formula  space group  functional  result
HgGa2Te3Se  P1, triclinic  r2SCAN+rVV10  band center ε_5s − E_VBM of occupied Te states -10.85 eV; number of 5p electrons per tellurium atom in filled states 4.4; band center ε_5p − E_VBM of occupied Te states -2.29 eV; number of 4p electrons per selenium atom in filled states 4.6; band center ε_4p − E_VBM of occupied Se states -2.73 eV
CsAgLaBr5  C2/c  r2SCAN+rVV10  band center ε_4f − E_VBM of occupied La states -1.34 eV; number of 4p electrons per bromine atom in filled states 5.5; band center ε_4p − E_VBM of occupied Br states -1.77 eV
calcium tin arsenide Ca5Sn2As6  Pbam, orthorhombic  r2SCAN+rVV10  band center ε_4p − E_VBM of occupied As states -2.17 eV
Sn2Se3S  P-1  r2SCAN+rVV10  band center ε_3p − E_VBM of occupied S states -2.21 eV
CdAl4As4Se  R3m  r2SCAN  band center ε_4p − E_VBM of occupied As states -2.40 eV; number of 4p electrons per selenium atom in filled states 5.0; band center ε_4p − E_VBM of occupied Se states -2.62 eV
iron uranium selenide FeU2Se5  C2/c, monoclinic  r2SCAN  band center ε_4p − E_VBM of occupied Se states -2.97 eV